formula; space group; case; method; remark; result; expt.
Zr4NiBi2(101); I4/mcm; 4.6 Å thick layer; PBEsol; -; near-Fermi-level density of states (DOS, window half-width ≈ 0.2 eV) 1.207 states/eV per atom; -
2H-NbTe2; P63/mmc; nanosheet, 1 layer thick; rev-vdW-DF2; -; cleavage energy 0.45 J/m2; -
Ba4Se; Pm-3m; -; r2SCAN+rVV10; -; formation energy from the elements -0.84 eV per atom; -
CeGdCu2O2Te2; P4mm; -; r2SCAN shifted to the HSE06 gap; -; "refractive index extrapolated to infinite wavelength 2.64; ε_inf 6.96; n at 589 nm 2.81; zero-frequency electronic birefringence Δn(0) 0.039; optical anisotropy Δn (589 nm) 0.054; photon energy at which the direct absorption coefficient reaches 1 μm⁻¹ 2.60 eV"; -
SrLa2S2F4; I4/mmm; S-site vacancy (V_S); r2SCAN with HSE06 band edges; further charges may be stable; "no. of unpaired e⁻ (charge +2) 0.00; no. of unpaired e⁻ (charge +1) 1"; -
non-crystalline Ge14Sb16Se53Te17; -; -; r2SCAN+rVV10; a learned potential made the glass; "mass density 4.885 g/cc; modulus of elasticity in tension 17.299 GPa; mean number of nearest neighbours 2.503; bond length (mean) 2.547 Å; energy of formation ΔE_f -0.134 eV per atom"; -
tetragonal NbP (101) on top of cubic CdS (110); -; -; r2SCAN+rVV10; -; "shortest interfacial contact distance 2.47 Å; interface dipole barrier -0.25 eV"; -
SrMgF4; Cmcm; electrons in the conduction band; HSE06+SOC; -; "Seebeck coefficient α for a doping density of 1e+18/cm³ at 900 K -565 μV K⁻¹; Seebeck coefficient α for a doping density of 1e+19/cm³ at 900 K -368 μV K⁻¹; Seebeck coefficient α for a doping density of 1e+20/cm³ at 900 K -181 μV K⁻¹"; -
hexagonal La2O3; -; complex of a substitutional Zr impurity at the La site and a La-site vacancy (Zr_La–V_La); PBE0; "the host may rearrange around Zr_La–v_La(-4); Zr_La–v_La(-4) may not be converged"; trap level E_t − E_v (−4/−3) 5.58 eV; -
CrVO5; Pnma; -; HSE06; -; "maximum absolute local magnetic moment on V (atomic-sphere integration) 0.68 μB; maximum absolute local magnetic moment on O (atomic-sphere integration) 0.11 μB"; -
AuSiP; R3m; -; HSE06; -; computed minimum direct energy gap 1.65 eV; -
Cs2CdPb; Cmcm; -; HSE06+D3; -; "bulk modulus calculated with the HSE06 hybrid functional 13 GPa; shear modulus calculated with the HSE06 hybrid functional 6 GPa; Young's modulus E from the HSE06 hybrid functional 15 GPa; mean sound velocity v_m 1.14 km/s; G_min 2.6 GPa"; -
HfAgAuZn; F-43m; -; r2SCAN; -; "avg. Bader charge (Hf) 1.76 e; avg. Bader charge (Ag) -0.62 e; avg. Bader charge (Au) -1.37 e; avg. Bader charge (Zn) 0.23 e"; -
Cr3Al; Fm-3m; -; r2SCAN; -; "shortest Cr–Al bond length 2.60 Å; nearest-neighbour Cr–Cr distance 2.60 Å"; -
ZrMn6GaSn5; P-6m2; -; LDA; -; magnetic moment 0.99 Bohr magnetons per atom; -
TiIrPd; Cmcm; -; r2SCAN; -; interband ε_2 averaged over 800–2500 nm 38; -
MnIn2IO8; Cmmm; -; r2SCAN; -; "energy above the convex hull 80 meV atom⁻¹; cohesive energy E_c 3.96 eV per atom; ρ 6.24 g/cc; formation enthalpy with spin-orbit coupling -1.285 eV per atom"; -
Bi2Co2O7; Fd-3m; -; r2SCAN+U; -; "threshold photon energy ħω_ib for interband absorption 0.93 eV; α_s (opaque sample) 63 %; daylight transmittance of a 10 nm film 61 %; interband ε_2 averaged over 800–2500 nm 7.6"; -
SnO2; Cc; -; r2SCAN; -; "direction-averaged optical dielectric constant 2.761; directionally averaged long-wavelength refractive index 1.662"; "SnO2 (P42/mnm): refractive index = 1.997 (at 589 nm); SnO2 (rutile, P42/mnm): electronic permittivity = 4 (directional average)"
KLi2VCl6; R-3; -; r2SCAN+U+rVV10; -; "electron eff. mass (ab plane) 9.4 m_e; electron effective mass along c 25 m_e"; -
Nb5Sb2Te2; C2/m; -; r2SCAN+rVV10; -; average volume per atom 21.5 Å3/atom; -
CaBO2(OH); P21; -; r2SCAN; -; average electron effective mass 0.55 m_e; -
Ba5In4Te4Se7; Imm2; -; r2SCAN+rVV10; -; "m_h* (∥ c) 0.43 m_e; hole effective mass along a 2.0 m_e; hole eff. mass (b direction) 17 m_e"; -
HoIrIn(0001); P-62m; Ir2In3-terminated, with Ho3Ir beneath; r2SCAN; -; vacuum work function 4.21 eV; -